Computed values

Calculations on Pu2Pt2Ga in P4/mbm with HSE06 (remark: not the ground state) yield a unit-cell volume of 222.3 Å³ and a number of formula units Z of 2. With r2SCAN, we obtain for rhombohedral Zr3Be2C4 in R-3m, no. 166 a unit-cell volume (hexagonal axes, 27 atoms) of 299.2 Å³ and a volume per atom of 11.08 Å³. Calculations on rhombohedral KYO2 in R-3m, no. 166 with TPSS yield a unit-cell volume (hexagonal axes) of 195.2 Å³, a number of atoms in the cell of 12 and a volume per atom of 16.26 Å³. With HSE06, we obtain for cubic NaTl2LuF6 in Fm-3m, no. 225 a unit-cell volume of 698.4 Å³, a number of formula units Z of 4 and a volume per atom of 17.46 Å³. Calculations on hexagonal HfMnSi in P-62m, no. 189 with r2SCAN yield a unit-cell volume of 141.2 Å³ and a number of formula units Z of 3. Calculations on tetragonal Ir5Ag in P4/mmm, no. 123 with r2SCAN yield a unit-cell volume of 88.25 Å³ and a number of atoms in the cell of 6. Calculations on rhombohedral NaMnTe2 in R-3m, no. 166 with r2SCAN yield a unit-cell volume (hexagonal axes, 12 atoms) of 325.4 Å³. With PBE, we obtain for NaCl-type hafnium monocarbide a unit-cell volume (Z = 4) of 100.4 Å³ and a volume per atom of 12.54 Å³.